First-principles data

## Sc5NbRu6 in Immm
r²SCAN results
formation energy relative to the convex hull: 0.0 meV per atom
cohesive energy: 5.97 eV per atom
DOS(EF): 0.56 per eV per atom
γ_bare: 15.8 mJ/(mol K²)
D_calc: 7.92 g/cm3

## CuAu5 in Cmmm
r²SCAN results
formation energy relative to the convex hull: 9 meV per atom
cohesive energy: 3.52 eV per atom
DOS(EF): 0.28 per eV per atom
γ_bare: 3.96 mJ/(mol K²)
D_calc: 17.46 g/cm3
E_form (SOC): -0.021 eV per atom

## LaPd2Zn10 in Fmmm
r²SCAN results
formation energy relative to the convex hull: 88 meV per atom
cohesive energy: 2.38 eV per atom
DOS(EF): 0.46 per eV per atom
γ_bare: 14.2 mJ/(mol K²)
D_calc: 7.97 g/cm3

## La2Ni5Zn2 in R-3m
r²SCAN results
formation energy relative to the convex hull: 46 meV per atom
cohesive energy: 4.08 eV per atom
DOS(EF): 0.50 per eV per atom
γ_bare: 10.62 mJ/(mol K²)
D_calc: 8.30 g/cm3

## osbornite (TiN)
r2SCAN with the coupling to phonons results
linear specific heat coefficient at the r2SCAN level: 3.36 mJ/(mol K²)
experiment: Sommerfeld coefficient = 2.5 mJ/(mol K²) (low-temperature specific heat)

## Y2CuGe4O12 in P-1
r²SCAN results
isochoric heat capacity CV at T = 50 K: 57 J/(mol K)
isochoric heat capacity CV at T = 100 K: 152 J/(mol K)
isochoric heat capacity CV at T = 200 K: 277 J/(mol K)
isochoric heat capacity CV at T = 298 K: 348 J/(mol K)
isochoric heat capacity CV at T = 600 K: 431 J/(mol K)
isochoric heat capacity CV at T = 1000 K: 458 J/(mol K)

## Sr3CaY3Te8 in R-3m
r2SCAN+rVV10 results
formation energy relative to the convex hull: 41 meV per atom
cohesive energy: 4.56 eV per atom
DOS(EF): 0.23 per eV per atom
γ_bare: 8.2 mJ/(mol K²)
D_calc: 5.12 g/cm3
E_form (SOC): -1.808 eV per atom

## SrAg2P4O12 in P4/nbm
r²SCAN results
isochoric heat capacity CV at T = 50 K: 76 J/(mol K)
isochoric heat capacity CV at T = 100 K: 154 J/(mol K)
isochoric heat capacity CV at T = 200 K: 255 J/(mol K)
isochoric heat capacity CV at T = 298 K: 317 J/(mol K)
isochoric heat capacity CV at T = 600 K: 410 J/(mol K)
isochoric heat capacity CV at T = 1000 K: 446 J/(mol K)